Simulation summary

Crystal; Space group; System; Functional; Share of the lattice thermal conductivity that is tunnelling between modes at 300 K by the Boltzmann equation in r2SCAN+U, with one element's mass changed [%]; Share of the heat-carrying phonons' scattering that is by four-phonon collisions at 300 K by the Boltzmann equation in r2SCAN+U, with one element's mass changed [%]; Free path beyond which half of the heat is carried at 300 K by the Boltzmann equation in r2SCAN+U, with one element's mass changed [nm]; Lattice thermal conductivity along a at 300 K by the Boltzmann equation in r2SCAN+U, with one element's mass changed [W/(m K)]; Lattice thermal conductivity along b at 300 K by the Boltzmann equation in r2SCAN+U, with one element's mass changed [W/(m K)]; Lattice thermal conductivity along c at 300 K by the Boltzmann equation in r2SCAN+U, with one element's mass changed [W/(m K)]
orthorhombic BeRh₂O₄; Pnma; temperature: 300, mass of: Rh, mass: 52.0; Boltzmann equation in r2SCAN+U, with Rh's mass set to 52; 0.52; 1.6; 148.3; 68.72; 80.98; 75.16